Formula	Space group	Case	Functional	Remark	Result	observed
RuTi	Cmmm	-	HSEsol	-	theoretical E_gap 0.00 eV	RuTi (B2, Pm-3m): band gap = 0 eV (a metal, no gap)
AsBeCaP	P2₁/m	-	DFT (r2SCAN)	-	formation enthalpy -0.81 eV atom⁻¹	-
ordered AlAs₀.₂₅Sb₀.₇₅	I4̄2m	-	DFT-PBEsol	-	effective mass of electrons 0.18 m_e	-
Nd2Ta2O7Cl2	C2/m	-	DFT (r2SCAN)	-	bulk modulus K 141 GPa	-
ordered Sn₀.₅Ge₀.₅Se	P4/mmm	-	rVV10	-	volume per atom 26.4 Å³/atom	-
Fe5Co3	Pmmm	-	DFT (r2SCAN)	-	occupation n_3d per Fe atom 6.7; E_F-referenced center of mass of the occupied Fe 3d partial DOS -2.90 eV; occupation n_3d per Co atom 7.8; E_F-referenced center of mass of the occupied Co 3d partial DOS -2.71 eV	-
alpha-Al2O3	R-3c	Cl on O's site next to Zr on Al's site	DFT (r2SCAN)	Cl_O–Zr_Al(-1) has rearranged away from the named sites; the host may rearrange around Cl_O–Zr_Al(-1); Cl_O–Zr_Al(-2) has rearranged away from the named sites; the host may rearrange around Cl_O–Zr_Al(-2)	(-/2-) charge transition level above the VBM 7.20 eV	-
CeRu4B4	I41/acd	-	DFT (r2SCAN)	-	color coordinate L* 81; CIELAB a* 0.00; yellowness (b*) 2; chroma C* 2	-
C₁₄H₁₂N₂O₄Pb	P1̄	-	r2SCAN+rVV10	-	elastic modulus c24 2.5 GPa; elastic modulus c25 -0.4 GPa; elastic modulus c26 0.8 GPa; elastic modulus c34 0.9 GPa; elastic modulus c35 0.9 GPa; elastic modulus c36 -0.9 GPa	-
AsCs₂F₅	I4mm	-	PET-MAD-S 1.6 (machine-learned potential)	-	volume per atom 22.3 Å³/atom	-
La₂Pd₃Zn₅	Ibam	-	DFT (r2SCAN)	-	formation enthalpy -0.60 eV atom⁻¹	-
Hf₂HgSiTa₂	F222	(100)-oriented surface	DFT (r2SCAN)	-	surface energy 2.19 J/m2	-
MoCrB2	I-4m2	-	DFT (r2SCAN)	-	net magnetization 0.00 μB per atom	-
CuPtWO6	Pc	-	DFT (r2SCAN)	-	bulk modulus K 208 GPa	-
InNb₂Ta	P4/mmm	-	DFT (r2SCAN)	-	hyperbolic bandwidth 0.00 eV; mean imaginary part of the interband dielectric function from 800 to 2500 nm 47	-
AlN	P42/mnm	at 300 K	DFT (r2SCAN)	-	ω at 50% κ_ph accumulation 161 cm⁻¹; ω at 90% κ_ph accumulation 352 cm⁻¹	-